Calculated properties

According to r²SCAN+rVV10, Cu1 Ga1 Se1 Te1 [R3m] has a mean phonon frequency of 137 cm-1, a Debye temperature of the mean phonon frequency of 262 K, a zero point energy of 25.4 meV/atom and an isochoric specific heat at 298 K of 0.281 J/(g K).
According to r²SCAN, Ca3Ga2P4 [C2/c] has a density of 3.18 g/cm³, an energy above competing phases of -2 meV/atom and a cohesive energy of 3.89 eV/atom. Measurements on Ca3Ga2P4 (C2/c) find a density of 3.174 g/cm³ (monoclinic, single crystal, 200 K, X-ray density).
According to r²SCAN, Yb2Si2O7 [C2/m] has a distance to the next valence band of its spin of 0.00 eV.
According to r²SCAN+rVV10, C11H6ClMnO4S [P-1] has an elastic constant (C11) of 13.9 GPa, an elastic constant (C12) of 7.0 GPa, an elastic constant (C13) of 8.1 GPa, an elastic constant (C22) of 14.7 GPa, an elastic constant (C23) of 12.7 GPa and an elastic constant (C33) of 29.9 GPa.
According to r²SCAN with HSE06 band edges, V_Ca in Ca2 O6 Sb1 Sc1 [P2_1/c] (remark: further charges may be stable) has a unpaired electrons (charge +4) of 0.00, a unpaired electrons (charge +2) of 0.00, a unpaired electrons (charge -1) of 1 and a unpaired electrons (charge -2) of 0.00.
At the r²SCAN level, F7 Pu1 Tc1 [P2_1] shows an energy above hull of 0.0 meV/atom, a cohesive energy of 4.96 eV/atom, a density of 5.60 g/cm³ and a formation energy with spin-orbit coupling of -3.204 eV/atom.
At the r²SCAN level, Co1 In5 Sc1 [P4/mmm] shows an electrons per atom (filled shells, In 5p) of 2.1 and a band centre from the Fermi level (filled shells, In 5p) of -3.61 eV.
At the r²SCAN level, Ag on Zn's site next to Na on Zn's site in wurtzite ZnO [P63mc] (remark: a level of Na_Zn may be missing) shows a binding energy (positive if they attract) (Ag_Zn(+1) + Na_Zn(-1) → Ag_Zn–Na_Zn(0)) of 0.43 eV, a binding energy (positive if they attract) (Ag_Zn(0) + Na_Zn(-1) → Ag_Zn–Na_Zn(-1)) of 0.15 eV and a binding energy (positive if they attract) (Ag_Zn(-1) + Na_Zn(-1) → Ag_Zn–Na_Zn(-2)) of -0.47 eV.
According to r²SCAN, the (110) face of V6Ni16Si7 G-phase (outermost layer V2Ni8Si3, subsurface 2 Ni and, on the other side, outermost layer 2 Ni, subsurface 2 V, 2 Ni and 4 Si) has a mean surface energy of 2.24 J/m² and a mean tensile surface stress averaged over directions of 2.5 N/m.
At the r²SCAN+rVV10 level, Cs1 Gd1 S4 Si1 [P2_12_12_1] (at 600 K) shows a cubic forces at classical thermal displacements percent of harmonic of 25, a four phonon percent of heat carrying phonons scattering of 16 and a tunnelling percent of conductivity of 25.
According to PBEsol+U, Mn1 Se4 Te1 Zn4 [I-4] has a largest spin moment on one atom of 4.540 μB.
At the r²SCAN level, Pd2 Y1 Zn1 [Pmmn] shows a mean Bader charge (Y) of 1.73 e, a mean Bader charge (Pd) of -0.89 e and a mean Bader charge (Zn) of 0.04 e.